DFT results

- Ge in place of Si at the interface of SiO2 on Si(001), abrupt model, 1.69×10¹⁴ per cm²: HSE06 hybrid DFT (remark: an idealized interface; this method failed its lab check) impurity energy at the interface relative to the Si interior -0.05 eV, ΔV_dopant (electron energy, SiO₂ − Si) -0.02 eV
- Al in place of Si at the interface of CoSi2(110) on Si(110), 1.59×10¹⁴ per cm²: HSE06 hybrid DFT (remark: the contact is strongly strained; the reference site may not be converged; an idealized interface; the same calculation in r2SCAN failed its lab check) impurity energy at the interface relative to the Si interior -1.36 eV, E_seg (relative to bulk CoSi₂) -0.32 eV, E(impurity in CoSi₂) − E(impurity in Si) -1.04 eV
- Ga_Si substitutional impurity at the CoSi₂(110)∥Si(110) interface, 1.59×10¹⁴ cm⁻²: HSE06 hybrid DFT (remark: the contact is strongly strained; the reference site may not be converged; an idealized interface; the same calculation in r2SCAN failed its lab check) impurity energy at the interface relative to the Si interior -0.88 eV, E_seg (relative to bulk CoSi₂) -0.62 eV, E(impurity in CoSi₂) − E(impurity in Si) -0.26 eV
- interstitial copper atom at the interface of In₀.₅Al₀.₅As grown on (001)-oriented InP, 1.43×10¹⁴ cm⁻²: HSE06 hybrid DFT E_seg (relative to bulk InP) -0.01 eV, E_seg (relative to bulk In₀.₅Al₀.₅As) 0.03 eV, impurity transfer energy from bulk InP to bulk In₀.₅Al₀.₅As -0.04 eV